According to r2SCAN meta-GGA, GaGeP in P3m1, no. 156 has a volume of the unit cell (Z = 2) of 126.8 Å³.

At the vdW-DF2 level, KTlH2Cl4 in I422, no. 97 shows a volume of the unit cell (16 atoms) of 416.8 Å³ and a volume per atom of 26.05 Å³.

At the PET-MAD-S 1.6 (machine-learned potential) level, Y3TlP4 in Pm-3m, no. 221 shows a volume of the unit cell (Z = 1) of 186.1 Å³ and a volume per atom of 23.27 Å³.

At the r2SCAN+rVV10 level, Cs4Ce3YS8 in R-3m, no. 166 shows a volume of the unit cell (hexagonal axes) of 1478 Å³ and a number of atoms in the cell of 48.

According to rVV10, FeNiTe in P-3m1, no. 164 has a volume of the unit cell (6 atoms) of 110.5 Å³.

At the r2SCAN meta-GGA level, YMo in P4/nmm, no. 129 shows a volume of the unit cell of 1836 Å³ and a number of formula units Z of 40.

According to DFT (PBEsol), CdZnGe2As4 in I-4 has a volume of the unit cell of 378.5 Å³ and a number of formula units Z of 2.

According to MACE-MPA-0 (machine-learned potential), SbAl4PAs4 in R3m, no. 160 has a volume of the unit cell (hexagonal axes) of 735.1 Å³, a number of formula units Z of 3 and a volume per atom of 24.50 Å³.

At the DFT (PBEsol) level, Ir5Co7 in P3m1, no. 156 (remark: not the ground state) shows a volume of the unit cell (12 atoms) of 146.4 Å³.

At the PET-OMat-S (machine-learned potential) level, CoNi3V2Si6 in Fmm2, no. 42 shows a volume of the unit cell of 642.0 Å³ and a number of atoms in the cell of 48.

At the AM05 level, MgO shows a volume of the unit cell (Z = 4) of 75.43 Å³ and a volume per atom of 9.429 Å³.

According to HSE03, SnTe in P6_3/mmc, no. 194 has a volume of the unit cell of 131.3 Å³ and a number of formula units Z of 2.